Computed values

compound; symmetry; case; method; remark; result
AlSbO4; Cmcm; on the lattice of AlAsO4; HSE06; -; "mean nearest-neighbour distance 1.837 Å; mean bond length between the Sb site and its 4 nearest neighbours 1.867 Å"
Na3BiS4; I-43m, #217; cell parameters taken from Na3SbS4; HSE06; -; "mean nearest-neighbour distance 2.629 Å; mean bond length between the Bi site and its 4 nearest neighbours 2.430 Å"
Ag2CdZn3Ga2S8; P1, #1; +3% strain along [010], no Poisson relaxation; r²SCAN; -; "mean nearest-neighbour distance 2.356 Å; minimum first-shell distance around Cd 2.537 Å; longest center-to-vertex distance in the Cd coordination polyhedron 2.563 Å"
Sr2ZrBiO6; P2_1/c, #14; +1.5% strain along [010], no Poisson relaxation; r²SCAN; -; "mean nearest-neighbour distance 2.203 Å; minimum first-shell distance around Sr 2.520 Å; longest center-to-vertex distance in the Sr coordination polyhedron 2.985 Å"
TiNb2Au9; P-3m1; -; r²SCAN; -; "mean nearest-neighbour distance 2.916 Å; cell parameter a 5.878 Å; mean bond length between the Ti site and its 12 nearest neighbours 2.925 Å"
Rh3CuGa4 (100); I4/mmm, #139; 10.1 Å thick film; PBEsol; -; "mean nearest-neighbour distance 2.526 Å; height difference between the highest and lowest nuclei in the film 8.503 Å; min. internuclear distance 2.471 Å"
Ruddlesden-Popper strontium orthotitanate; I4/mmm, #139; [110]–[001] shear strain: +3%; HSE06; -; "mean nearest-neighbour distance 2.107 Å; minimum first-shell distance around Ti 1.942 Å; longest center-to-vertex distance in the Ti coordination polyhedron 1.975 Å"
WO3; Pbcn; at 9 GPa; HSE06; doubtful: two programs disagree under PBEsol; "mean nearest-neighbour distance 1.775 Å; minimum first-shell distance around W 1.749 Å; longest center-to-vertex distance in the W coordination polyhedron 2.089 Å"
SrMgAg2Au3; C2, #5; cell parameters taken from CaMgAg2Au3; r²SCAN; -; "mean nearest-neighbour distance 2.798 Å; mean bond length between the Sr site and its 20 nearest neighbours 3.471 Å"
Co3Si (001); Cmcm, #63; 10.9 Å thick film; r²SCAN; -; "mean nearest-neighbour distance 2.347 Å; height difference between the highest and lowest nuclei in the film 9.374 Å; min. internuclear distance 2.303 Å"
Fe2Rh6B (111); Fm-3m, #225; 8.9 Å thick film; PBEsol; -; "mean nearest-neighbour distance 2.141 Å; height difference between the highest and lowest nuclei in the film 6.663 Å; min. internuclear distance 1.983 Å"
ordered Ga0.4Al0.6Bi; I-4m2, #119; cell parameters taken from Ga2Al3Sb5; r²SCAN; -; "mean nearest-neighbour distance 2.667 Å; mean bond length between the Bi site and its 4 nearest neighbours 2.667 Å"